Calculated properties

Formula  Space group  Method  Result
ordered BaHf0.75Zr0.25O3  P4/mmm, no. 123  LAK  cell volume V 297.7 Å³; number of atoms in the cell 20
V3Al  Fm-3m  PET-OMAD-S (machine-learned potential)  cell volume 215.0 Å³; number of atoms in the cell 16; volume per atom 13.44 Å³
C2O6SrZn  R-3, no. 148  HSE06  unit-cell volume (hexagonal axes) 350.7 Å³; number of atoms in the cell 30; volume per atom 11.69 Å³
Gd5Y3O12 (gadolinium yttrium oxide)  I212121, no. 24  r2SCAN  unit cell volume (80 atoms) 1235 Å³
HfOS3Sn  Cm, no. 8  SevenNet-l3i5 (machine-learned potential)  cell volume (Z = 4) 512.4 Å³; volume per atom 21.35 Å³
Nb3AlC2  P63/mmc  PET-MAD-S 1.6 (machine-learned potential)  unit cell volume 162.3 Å³; number of atoms in the cell 12
BiBr6Sb  C2, no. 5  r2SCAN+rVV10  unit cell volume (16 atoms) 551.0 Å³; volume per atom 34.44 Å³
Cd5MnCl12 (cadmium manganese chloride)  C2/m, no. 12  r2SCAN+U+rVV10  unit cell volume (36 atoms) 876.6 Å³